We ran r2SCAN with hybrid band edges on amorphous Lu0.7Y0.3O1.29N0.14 on GaN (remark: a learned potential made the glass; this method failed a lab check: barrier for electrons) and found that its CBO (Lu0.7Y0.3O1.29N0.14 relative to GaN) is 1.135 eV.

We ran r2SCAN+rVV10 on triclinic C15H8ClNO2 (P-1) and found that its number of electrons in occupied 2p states per C atom is 2.7, its occupied C 2p band center relative to the valence band maximum is -5.55 eV, its number of electrons in occupied 1s states per H atom is 0.7, its occupied H 1s band center relative to the valence band maximum is -6.48 eV, its number of electrons in occupied 2p states per O atom is 4.4 and its occupied O 2p band center relative to the valence band maximum is -4.89 eV.

When ErAl3(BO3)4 (R32) is calculated with DFT-r2SCAN, the rms displacement of O along c at 298 K is 0.079 Å and the root mean square atomic displacement (O, ⊥ c, 298 K) is 0.067 Å.

We ran DFT-r2SCAN on rhombohedral La3MnFe8 (R3m) and found that its intraband plasma frequency is 2.16 eV, its RMS Fermi velocity is 2.12 ×10⁵ m/s, its bulk resistivity × electron mean free path is 26.5 ×10⁻¹⁶ Ω m², its ωp,min is 1.67 eV, its largest intraband plasma frequency is 2.37 eV and its ρλ product along the best axis is 22.2 ×10⁻¹⁶ Ω m².

We ran DFT-r2SCAN on hexagonal ordered ZnW0.5Mo0.5N2 (P-6m2) and found that its bulk modulus divided by modulus of rigidity is 2.29, its longitudinal wave velocity is 6.72 km s⁻¹, its shear sound velocity is 3.53 km s⁻¹, its average elastic wave velocity vm is 3.95 km s⁻¹, its Debye temperature θD is 549 K and its glass limit of κ_lat is 1.7 W/m-K.

When monoclinic AsPO5 (C2/c) is calculated with DFT-r2SCAN, the single-crystal elastic constant C44 is 56.7 GPa, the single-crystal elastic constant C55 is 142 GPa, the single-crystal elastic constant C66 is 77.4 GPa, the single-crystal elastic constant C15 is 25.8 GPa, the single-crystal elastic constant C25 is 35.5 GPa and the single-crystal elastic constant C35 is -21.8 GPa.

We ran r2SCAN+U on monoclinic VAs2O7 (P2_1) and found that its volume is 13.8 Å³ per atom.

We ran a learned potential on non-crystalline germanium-silicon-selenium (13 at.% Ge, 16 at.% Si and 71 at.% Se) and found that its dens. is 3.417 g/cc, its number density (ρN) is 29.392 atoms/nm³ and its mean coordination number (MCN) is 2.583.